Computed values

- Nb2WGe2Si4 (space group C2/m), [001] axis strained uniaxially by +1%: MACE-MPA-0 (machine-learned potential) volume per atom 14.9 Å³/atom
- Ba2C2I (space group C2/c): PBEsol volume per atom 29.2 Å³/atom
- TiPdO4 (space group I41md): r2SCANh volume per atom 10.4 Å³/atom
- Zn5Au7La (space group Imm2): r2SCAN volume per atom 17.5 Å³/atom
- HfSn2SiO8 (space group Imm2): PBEsol volume per atom 11.1 Å³/atom
- Al2Ni2Ba (space group C2/m): r2SCAN volume per atom 21.6 Å³/atom
- Cs6Po2Se (space group Immm): r2SCAN+rVV10 volume per atom 56.8 Å³/atom
- Cr5Mo3 (space group P4/mmm): r2SCAN volume per atom 13.0 Å³/atom
- Ag2CdSiTe2Se2 (space group C2): r2SCAN volume per atom 28.7 Å³/atom
- Y2PdSb2 (space group P63mc): r2SCAN volume per atom 25.6 Å³/atom
- Sn6Si3C (space group I-4m2), pressurized to 1 GPa: PBEsol volume per atom 25.4 Å³/atom
- MoPaK2O6 (space group I4/mmm): r2SCAN volume per atom 14.4 Å³/atom
- CuScHf (space group P4/mmm): PET-OMat-S (machine-learned potential) volume per atom 19.0 Å³/atom
- ilmenite-type TiZnO3 (space group R-3): PET-OMat-S (machine-learned potential) volume per atom 10.7 Å³/atom
- CTe2 (space group Pbcn): rVV10 volume per atom 33.7 Å³/atom
- TcBiO5 (space group P-1): rev-vdW-DF2 volume per atom 18.1 Å³/atom
- δ-Al3Ni2: PBEsol volume per atom 13.5 Å³/atom
- Zn5MgS2Te4 (space group Cm): HISS volume per atom 25.9 Å³/atom
- Mo2Ti3 (space group R-3m): r2SCAN volume per atom 16.2 Å³/atom
- C10H12N4O (space group P2/c): r2SCAN+rVV10 volume per atom 9.0 Å³/atom
- TaZr3C2 (space group P-3m1): OFR2 volume per atom 16.1 Å³/atom
- Fe6Ba2KAs6 (space group C2/m): PBE volume per atom 20.3 Å³/atom
- BiRu3Ti2Sb (space group R3m), superlattice, 2/2 stacking: MACE-MPA-0 (machine-learned potential) volume per atom 17.4 Å³/atom
- C8H8N6O3 (space group P-1): r2SCAN+rVV10 volume per atom 9.2 Å³/atom
- Al3InPSb3 (space group R3m): LDA volume per atom 27.2 Å³/atom
- BeCuSi3 (space group R3m): r2SCAN volume per atom 15.7 Å³/atom
- AgPd6Fe2 (space group C2/m): r2SCAN volume per atom 14.7 Å³/atom
- MgRb2Po2 (space group Ibam): r2SCAN+rVV10 volume per atom 42.8 Å³/atom
- Co6Nb7 (space group R-3m): r2SCAN+rVV10 volume per atom 14.0 Å³/atom
- PtSi2 (space group Fm-3m): vdW-DF-C09 volume per atom 16.4 Å³/atom
- Mn6O (space group P-31m), [11-20] axis strained uniaxially by -0.75%: CHGNet 0.3.0 (machine-learned potential) (remark: doubtful: it relaxed to a cell whose proportions differ from the given one's by over 8%) volume per atom 10.3 Å³/atom
- Ga0.633Ru0.367Sb (space group F-43m), random substitutional alloy: r2SCAN+rVV10 (remark: The cell didn't keep the structure that is given, since its atoms moved up to 2.6 Å from their sites and it was strained by 10%, so its values are those of a distorted form) volume per atom 24.1 Å³/atom